Calculated properties

| crystal | space group | method | result |
|---|---|---|---|
| CuHgPtO₄ | Imma | r2SCAN+U | mean Bader atomic volume of copper 10.0 Å3; mean Bader atomic volume of mercury 19.9 Å3; mean Bader atomic volume of platinum 12.8 Å3; mean Bader atomic volume of oxygen 11.2 Å3 |
| CrPt₆Cu₅ | Immm | r²SCAN | mean Bader atomic volume of chromium 9.2 Å3; mean Bader atomic volume of platinum 17.2 Å3; mean Bader atomic volume of copper 10.2 Å3 |
| Ni₂IrSn₄ | C2/m | r²SCAN | mean Bader atomic volume of nickel 13.4 Å3; mean Bader atomic volume of iridium 22.6 Å3; mean Bader atomic volume of tin 20.1 Å3 |
| ZnSc₂F₈ | C2/m | r²SCAN | mean Bader atomic volume of zinc 8.7 Å3; mean Bader atomic volume of scandium 8.2 Å3; mean Bader atomic volume of fluorine 13.5 Å3 |
| La3Ni2Ag2Si4 | Immm | r²SCAN | mean Bader atomic volume of lanthanum 21.9 Å3; mean Bader atomic volume of nickel 14.7 Å3; mean Bader atomic volume of silver 23.3 Å3; mean Bader atomic volume of silicon 20.0 Å3 |
| C₂₀H₁₀F₂N₂O₂ | P2₁/c | r2SCAN+rVV10 | mean Bader atomic volume of carbon 9.2 Å3; mean Bader atomic volume of hydrogen 5.5 Å3; mean Bader atomic volume of oxygen 17.2 Å3; mean Bader atomic volume of nitrogen 13.6 Å3; mean Bader atomic volume of fluorine 16.1 Å3 |
| C₉H₈N₁₂O₈ | P1̄ | r2SCAN+rVV10 | mean Bader atomic volume of carbon 8.2 Å3; mean Bader atomic volume of hydrogen 3.6 Å3; mean Bader atomic volume of oxygen 15.9 Å3; mean Bader atomic volume of nitrogen 11.6 Å3 |
| ZnThN₂ | R3̄m | r²SCAN | mean Bader atomic volume of zinc 19.6 Å3; mean Bader atomic volume of thorium 19.5 Å3; mean Bader atomic volume of nitrogen 16.9 Å3 |
| HfZrZn₂Ga | Amm2 | r²SCAN | mean Bader atomic volume of hafnium 16.3 Å3; mean Bader atomic volume of zirconium 16.1 Å3; mean Bader atomic volume of zinc 16.7 Å3; mean Bader atomic volume of gallium 20.7 Å3 |
| YSnBi₂ | P4/mmm | r2SCAN+rVV10 | mean Bader atomic volume of yttrium 17.9 Å3; mean Bader atomic volume of tin 28.6 Å3; mean Bader atomic volume of bismuth 34.4 Å3 |
| Sr3AgN | Pm-3m | r2SCAN+rVV10 | mean Bader atomic volume of strontium 22.1 Å3; mean Bader atomic volume of silver 52.4 Å3; mean Bader atomic volume of nitrogen 21.5 Å3 |
| Ra₂CrN₃ | P1̄ | r²SCAN | mean Bader atomic volume of radium 28.1 Å3; mean Bader atomic volume of chromium 8.4 Å3; mean Bader atomic volume of nitrogen 17.1 Å3 |